AlInBaGe2 (P3m1); rMS-RPBEl; conventional cell volume 135.4 Å³; number of formula units Z 1; volume per atom 27.08 Å³
PbO2H2 (Fdd2); r2SCAN+rVV10; conventional cell volume (Z = 8) 501.6 Å³